Simulation summary

We ran MACE-MPA-0 (machine-learned potential) on LiIrS2 (space group R-3m) and found that its cell volume V (hexagonal axes) is 198.1 Å³, its number of formula units Z is 3 and its volume per atom is 16.51 Å³.
We ran r²SCAN on tetragonal CoPt$_2$Cu (space group #123) and found that its unit cell volume is 53.56 Å³ and its number of formula units Z is 1.